Simulation summary

We ran r2SCAN on Ta3B2P [P6_3/mmc] and found that its maximum ρλ over the transport axes is 42.4 ×10⁻¹⁶ Ω m².
When W4(AsN2)(N3)23 [P1] is calculated with HSE06+D3, the theoretical energy band gap is 2.0 eV.
When Zn4FeSe5 [R3m] is calculated with r2SCAN, the n(Zn 3d) per atom summed over filled states is 10, the barycentre of the filled part of the Zn 3d band referenced to the valence band edge Ev is -7.32 eV, the n(Fe 3d) per atom summed over filled states is 6.4, the barycentre of the filled part of the Fe 3d band referenced to the valence band edge Ev is -3.12 eV, the n(Se 4p) per atom summed over filled states is 5.1 and the barycentre of the filled part of the Se 4p band referenced to the valence band edge Ev is -3.43 eV.
When KPuSn2Cl8 [P-1] is calculated with r2SCAN+rVV10 shifted to the HSE06 gap, the absorption threshold for vertical transitions at α = 1 μm⁻¹ is 4.62 eV, the theoretical excess of the optical onset over the energy gap is 1.30 eV, the absorption threshold for vertical transitions at α = 10 μm⁻¹ is 5.81 eV, the direct absorption coefficient at 589 nm is 0.00 per μm and the maximum theoretical PV efficiency for a 0.5-micrometer-thick absorber (direct absorption only) is 0.5 %.